Computed values

AuLuOSe [Cmme] / vdW-DF-cx / cell volume (16 atoms): 285.1 Å³ / volume per atom: 17.82 Å³
ZnVNbTi [P4mm] / r2SCAN / cell volume (4 atoms): 62.60 Å³
ordered TiSe$_{0.5}$S$_{0.5}$ [P$\bar{6}$m2] / r2SCAN / cell volume (4 atoms): 63.82 Å³
Ag$_{7}$Cu$_{2}$ [P$\bar{3}$1m] / HSE06 / cell volume: 149.2 Å³ / number of formula units Z: 1